{"compound": "BrHOSr (010)", "space_group": "No. 12", "system": "4.2 Å film", "method": "MACE-MPA-0+D3(BJ) (machine-learned potential)", "surface energy σ [J/m^2]": 0.49}
{"compound": "Ba2Ag2S3O", "space_group": "Fmmm", "method": "HSE06", "V/N [Å3/atom]": 24.0}
{"compound": "O₃Sc₂ (011̄2)", "space_group": "No. 167", "method": "r2SCAN", "surface energy σ [J/m^2]": 1.35}
{"compound": "Rh₂YZn", "space_group": "No. 225", "method": "r2SCAN", "ε′(633 nm)": 0.23, "imaginary part of the dielectric function at 633 nm": 13}
{"compound": "IrK₂O₆Zr", "space_group": "No. 225", "method": "r2SCAN", "heat of formation [eV atom⁻¹]": -2.06}
{"compound": "AsSc₆Sn₂", "space_group": "No. 189", "method": "r2SCAN", "TC [K]": 308, "magnetic ordering temperature in the mean-field approximation [K]": 470, "ΘCW [K]": 464, "spin-wave bandwidth [meV]": 584}
{"compound": "MgNi₂Zn", "space_group": "No. 123", "method": "r2SCAN", "partial DOS of Ni 3d states at EF per eV and Ni atom": 0.27, "partial DOS of Zn 3d states at EF per eV and Zn atom": 0.012}
{"compound": "YCuAuIn", "space_group": "F-43m", "method": "r2SCAN", "R(450 nm) [%]": 49, "R(550 nm) [%]": 66, "R(633 nm) [%]": 69, "R(650 nm) [%]": 67}